Computed values

Ti3Nb3Pt2 in R32
functional: MACE-MPA-0 (machine-learned potential)
atomic volume: 16.7 Å³/atom

monoclinic HfI4 in C2/c, point defect I_i
functional: HSE06 hybrid DFT
(+/−) level relative to the valence band maximum: 1.46 eV
(+/−) level's depth below the conduction band minimum: 1.40 eV

monoclinic Ti2ZrMoTe8 in P2/m
functional: r2SCAN+rVV10
remark: doubtful
lowest zone-center optical phonon frequency (negative if imaginary): 26.43 cm-1

(110)-oriented cubic MgZrPdZn surface in F-43m, 4.6 Å slab
functional: HISS
calculated Eg: 0.00 eV

triclinic As5Te7I in P1, point defect Si_As (site 1 of 5), substituted fraction x = 1/10
functional: rev-vdW-DF2
length of lattice vector a: 4.042 Å
lattice parameter b: 7.398 Å
unit-cell parameter c: 13.57 Å
average bond length at the dopant site (3 nearest neighbors): 2.663 Å
volume change per atom: -1.332 %

orthorhombic MgAl2SiP4 in Pmn21
functional: r2SCAN+rVV10
density ρ: 2.32 g/cm3
energy relative to the most stable decomposition products: 7 meV per atom
E_coh: 4.17 eV/atom

orthorhombic YZnAl in Pnma
functional: r2SCAN meta-GGA
calculated Eg: 0.00 eV

Ti3PdN in Imma
functional: r2SCAN meta-GGA
interband ε2 at 0.5 eV: 41
interband ε2 at 0.75 eV: 38
interband ε2 at 1 eV: 38
interband ε2 at 1.25 eV: 33
interband ε2 at 1.5 eV: 23
interband ε2 at 2 eV: 20

monoclinic Mg4Ga5Al2 in P2/m
functional: r2SCAN meta-GGA
λ_dip (reflectance): 440 nm
minimum reflectance of the dip: 77 %

rhombohedral Ca2LaTaO6 in R-3, at a pressure of 20 GPa
functional: r2SCAN meta-GGA
remark: without LO-TO splitting
highest optical phonon frequency at Γ: 862 cm-1

wurtzstannite Cu2HgGeS4, (010) in-plane biaxial strain of +2.25%
functional: MACE-MPA-0 (machine-learned potential)
strain-induced change in total energy: 6.567 meV per atom
avg. in-plane stress (+ = tension): 2.263 GPa

triclinic CeHfV2O6 in P1
functional: r2SCAN+U
average electron effective mass: 14.00 m_e

orthorhombic Ca2NiIrSn2 in Ibam
functional: r2SCAN meta-GGA
volume magnetization μ0M: 0.036 T
spin polarization P at the Fermi energy: -6 %

monoclinic ordered Li2Sn0.5Ge0.5O3 in C2
functional: r2SCAN meta-GGA
Sn-site Vzz: 4.35 ×10²¹ V/m²
EFG asymmetry (Sn): 0.16
Ge-site Vzz: -0.75 ×10²¹ V/m²
EFG asymmetry (Ge): 0.93
magnitude of e²qQ/h at the Ge site: 3.57 MHz
highest ν_NQR(Ge): 0.550 MHz

CoNi2Be3 in P-3m1, double counting: fixed, bands: r2scan, kelvin: 600
functional: r2SCAN+DMFT at 600 K with a fixed double counting, paramagnetic
DMFT spectral gap in the paramagnetic state: 0.0 eV
effective mass enhancement from dynamical mean-field theory: 1.33
DMFT Sommerfeld coefficient Cel/T per formula unit: 4.4 mJ/(mol K²)
max. long-lived local moment mz (DMFT, PM phase): 0.08 μ_B
largest DMFT instantaneous on-site magnetic moment (z component): 1.24 μ_B

tetragonal Ag2CdGePo4 in I-4
functional: r2SCAN+rVV10
atomic volume: 34.8 Å³/atom

trigonal SrZn2Bi2 in P-3m1
functional: HSE12s
lowest zone-center optical phonon frequency (negative if imaginary): 33.70 cm-1

tetragonal WNi4Pt5 in P4/mmm
functional: r2SCAN meta-GGA
unscreened plasma frequency: 4.93 eV
Fermi velocity vF (rms): 3.64 ×10⁵ m/s
ρ·λ: 8.18 ×10⁻¹⁶ Ω m²
ħω_p,min: 2.65 eV
maximum plasma energy ħω_p: 5.74 eV
resistivity scaling figure of merit ρλ for the best axis: 5.94 ×10⁻¹⁶ Ω m²

WIr2Pt in Ama2
functional: r2SCAN meta-GGA
unscreened plasma frequency: 3.28 eV
Fermi velocity vF (rms): 3.15 ×10⁵ m/s
ρ·λ: 15.6 ×10⁻¹⁶ Ω m²
ħω_p,min: 2.78 eV
maximum plasma energy ħω_p: 3.61 eV
resistivity scaling figure of merit ρλ for the best axis: 13.5 ×10⁻¹⁶ Ω m²

tetragonal CsLiMnTe2 in I-4m2
functional: r2SCAN meta-GGA
average spin moment ms per Mn site including the moments it induces: 4.86 μ_B

monoclinic CsK2Au3C6 in C2/m
functional: DFT (PBEsol)
remark: doubtful: it relaxed to a cell whose proportions differ from the given one's by over 8%
atomic volume: 25.4 Å³/atom

triclinic Sr2WN3 in P-1
functional: r2SCAN meta-GGA
Bader partial charge averaged over Sr sites: 1.51 e
Bader partial charge averaged over W sites: 1.91 e
Bader partial charge averaged over N sites: -1.64 e

ZrPdAs in P-62m
functional: r2SCAN meta-GGA
unscreened Drude ħω_p: 2.63 eV
lowest unscreened intraband plasma energy over electric-field directions: 2.17 eV
lowest plasmon frequency: 18.57 eV
solar absorptance at zero transmittance: 51 %
light transmittance τv of a 10 nm layer: 24 %
width of the hyperbolic region: 0.00 eV

MgAg2GeSe4 in I-4, -0.8% uniaxial strain along [100]
functional: DFT-LDA
strain-induced change in total energy: 0.157 meV per atom
applied uniaxial stress (σ > 0 for tension): -0.258 GPa